Calculated properties

According to vdW-DF2, Heusler MnRh2Al has a volume of the conventional unit cell of 233.7 Å³ and a number of formula units Z of 4. According to HSE06 hybrid DFT, LaSb in P4/mmm has a volume of the conventional unit cell (2 atoms) of 60.20 Å³ and a volume per atom of 30.10 Å³.